Simulation summary

Compound, Space group, Theory, Optical absorption per unit volume of a small spherical particle in water between 400 and 700 nm [μm²/μm³], Optical absorption per unit volume of a small spherical particle in water between 700 and 1350 nm [μm²/μm³]
RhSn intermetallic, P6₃/mmc, DFT (r2SCAN), 22, 5.3
CrIrPd₂ intermetallic, P4/mmm, DFT (r2SCAN), 14, 2.7
Sc₄FeAg₃ intermetallic, P4/mmm, DFT (r2SCAN), 25, 9.2
Cu₃Ag₂In₈ intermetallic, Cmmm, DFT (r2SCAN), 8.2, 2.3
Pd2CuZn6, P6/mmm, DFT (r2SCAN), 21, 3.8
LaSi3, Cmcm, DFT (r2SCAN), 15, 4.1
Y2MgCu9, R-3m, DFT (r2SCAN), 21, 3.8
C₃N₂V₈, C2/m, DFT (r2SCAN), 13, 4.4
CaCuSn₂ intermetallic, Cmcm, DFT (r2SCAN), 12, 5.5
V₄InAl intermetallic, P4/mmm, DFT (r2SCAN), 9.3, 3.4
Ti₂Zn₂In intermetallic, Cmmm, DFT (r2SCAN), 18, 5.3
VSe2, C2/m, r2SCAN+rVV10, 15, 3.9
Ni₉Zn₂Ga intermetallic, P4/mmm, DFT (r2SCAN), 18, 3.4
Er₃Cu₄Sn₄ intermetallic, C2/m, DFT (r2SCAN), 12, 4.8
HfTaMo₆ intermetallic, Amm2, DFT (r2SCAN), 11, 3.7
Mo5Ge3, I4/mcm, DFT (r2SCAN), 10, 4.1
La₆Co₂Al intermetallic, Immm, DFT (r2SCAN), 14, 4.3
BTa₄Te₅, C2/m, DFT (r2SCAN), 12, 6.1
rock-salt PuTe, -, r2SCAN+rVV10, 16, 14
Na3Pt4Ge4, I-43m, DFT (r2SCAN), 18, 6.6
YScPd4Sn2, R-3m, DFT (r2SCAN), 21, 6.5
Mo₃Rh₅ intermetallic, Amm2, DFT (r2SCAN), 6.6, 2.7
lithium erbium antimonide (Li₃ErSb₂), P3̄m1, DFT (r2SCAN), 9.9, 1.2
titanium rhodium nitride (Ti₄RhN₂), Cmcm, DFT (r2SCAN), 15, 4.0